DFT results

lithium thioindate (Cm) by r2SCANh => cell volume V (32 atoms) 725.1 Å³, volume per atom 22.66 Å³
Nb₂Ta₃Sb₄ (Cm) by DFT-PBE => unit-cell volume (18 atoms) 384.7 Å³
FeMnBa₂O₆ (P4/mmm) by DFT-PBEsol => unit cell volume 117.4 Å³, number of atoms in the cell 10, volume per atom 11.74 Å³
CuCo₄ (I4/m) by MEAM (force field) => unit cell volume 113.5 Å³, number of atoms in the cell 10, volume per atom 11.35 Å³
TiSi₃C₄ (R3m) by DFT-r2SCAN => unit cell volume (hexagonal axes, Z = 3) 264.1 Å³, volume per atom 11.01 Å³
Y2C electride (R-3m) by RPBE => unit cell volume (hexagonal axes) 213.0 Å³, number of formula units Z 3
MgCa₅Br₁₂ (C2/m) by r2SCAN+rVV10 => cell volume 1123 Å³, number of formula units Z 2
zinc-blende AlP (F-43m) by revPBE+D3 => cell volume 164.2 Å³, number of atoms in the cell 8, volume per atom 20.53 Å³
Ni₃Ba₂P₃H (P4/mmm) by DFT-r2SCAN => conventional cell volume 662.8 Å³, number of formula units Z 4, volume per atom 18.41 Å³
Al₅AgTi₄ (P4/mmm) by DFT-PBEsol => cell volume 158.0 Å³, number of atoms in the cell 10
In2IBr (P-1) by DFT (LDA) => unit cell volume 289.5 Å³, number of formula units Z 2
Ca₂NiO₆As (Cmc2₁) by r2SCAN+U => unit-cell volume (40 atoms) 503.6 Å³